Simulation summary

1. monoclinic Mg4CuO5 [C2/m, monoclinic]: r²SCAN elastic constant (C11) 334 GPa, elastic constant (C12) 111 GPa, elastic constant (C13) 58.9 GPa, elastic constant (C22) 319 GPa, elastic constant (C23) 104 GPa, elastic constant (C33) 278 GPa
2. BeS(110) contacted by TiGa3(112): r2SCAN+rVV10 with HSE06 band edges (remark: this method failed a lab check: a barrier's change between two metals on one substrate) electron barrier 1.44 eV, hole barrier 2.64 eV
3. monoclinic Bi2Ir [P2_1/c, monoclinic], p-type carriers: HSE06 + spin-orbit coupling highest power factor over relaxation time (300 K) 19 ×10¹⁰ W/(m K² s), highest power factor over relaxation time (600 K) 50 ×10¹⁰ W/(m K² s), highest power factor over relaxation time (900 K) 71 ×10¹⁰ W/(m K² s)
4. monoclinic CH4N5Cl [Cc, monoclinic]: r2SCAN+rVV10 electron effective mass 3.80 electron masses